{"compound": "triclinic Sr3Te4O11", "space_group": "P-1, No. 2", "method": "r2SCAN", "Pugh's ductility index (B/G)": 1.76, "longitudinal acoustic velocity [km s⁻¹]": 3.68, "sound velocity vT (shear mode) [km s⁻¹]": 2.09, "average sound velocity [km s⁻¹]": 2.33, "TD [K]": 271, "lower limit of lattice thermal conductivity [W/(m·K)]": 0.67}
{"compound": "monoclinic AlGa", "space_group": "C2/m, No. 12", "method": "r2SCAN", "remark": "metallic, and in good metals electrons carry most of the heat", "Pugh's ductility index (B/G)": 5.99, "longitudinal acoustic velocity [km s⁻¹]": 4.30, "sound velocity vT (shear mode) [km s⁻¹]": 1.59, "average sound velocity [km s⁻¹]": 1.81, "TD [K]": 211, "lower limit of lattice thermal conductivity [W/(m·K)]": 0.64}